Crystal, Space group, Method, Result
Sr2Y2CP2, #99, DFT-r2SCAN, unit-cell volume 2015 Å³; number of atoms in the cell 70
Bi2Al2Te3S3, #6, r2SCAN+D3(BJ), unit cell volume 267.5 Å³; number of formula units Z 1
Ni5Pt2, #12, DFT-r2SCAN, cell volume (Z = 2) 168.8 Å³
Ba2Cu2Cm2Ti2O11, #123, DFT-r2SCAN, unit-cell volume 240.5 Å³; number of atoms in the cell 19
HfZr2Se3TeS2, #8, rev-vdW-DF2, volume of the conventional unit cell 452.2 Å³; number of atoms in the cell 18; volume per atom 25.12 Å³
LaNi2, #191, DFT-PBEsol, unit cell volume 55.41 Å³; number of atoms in the cell 3
Na2GeCl4, Cmmm, revTPSS, cell volume V (14 atoms) 349.4 Å³; volume per atom 24.96 Å³
orthorhombic SrCuO2, -, r2SCAN+U, unit-cell volume 228.3 Å³; number of atoms in the cell 16
SnSi4O9, #5, DFT-r2SCAN, cell volume (Z = 2) 312.4 Å³
YBiO2S, #156, DFT (LDA), conventional cell volume (Z = 1) 83.01 Å³; volume per atom 16.60 Å³
Ge4S5Se3, Cm, DFT-PBEsol, volume of the conventional unit cell 485.1 Å³; number of formula units Z 2
Al2SnI6, R3, PBEsol+D3(BJ), unit cell volume (hexagonal axes) 964.0 Å³; number of formula units Z 3; volume per atom 35.70 Å³
MnPt2, I41/amd, DFT-r2SCAN, cell volume V (24 atoms) 358.1 Å³; volume per atom 14.92 Å³
SrAl3Si, #107, LAK, volume of the conventional unit cell 211.1 Å³; number of atoms in the cell 10
LiSr2Mg2N3, #156, r2SCAN+rVV10, unit cell volume 113.7 Å³; number of formula units Z 1
BAl7N8, Pm, PET-OMat-S (machine-learned potential), cell volume V (16 atoms) 160.4 Å³
Ni8SnGeSi6, #38, WC, conventional cell volume 392.5 Å³; number of atoms in the cell 32
Ca2AuSb, #225, optB86b-vdW, unit-cell volume 412.3 Å³; number of atoms in the cell 16; volume per atom 25.77 Å³
Cd2Mg5O7, #160, DFT-r2SCAN, cell volume (hexagonal axes) 547.6 Å³; number of formula units Z 3
Pb5S3Te2, #12, optB88-vdW, unit-cell volume 618.5 Å³; number of formula units Z 2
Sb2SSeTe, R3m, MACE-MPA-0+D3(BJ) (machine-learned potential), unit cell volume (hexagonal axes) 405.4 Å³; number of atoms in the cell 15; volume per atom 27.02 Å³
Sc2TeS, #160, vdW-DF, "unit cell volume (hexagonal axes, 12 atoms) 268.9 Å³; volume per atom 22.41 Å³"
half-Heusler LaPdBi, -, r2SCAN+rVV10, volume of the unit cell (Z = 4) 326.9 Å³
Na2NbSbO6, #146, DFT-r2SCAN, "unit-cell volume (hexagonal axes, Z = 3) 388.2 Å³"